Computed values

1. rhombohedral B₆Sb (R3̄m, rhombohedral): DFT-PBE cell volume (hexagonal axes, 42 atoms) 436.4 Å³
2. monoclinic Ca₄Y₄Mn₂Fe₃Zr₃O₂₄ (Cc, monoclinic): DFT-r2SCAN unit-cell volume (160 atoms) 1883 Å³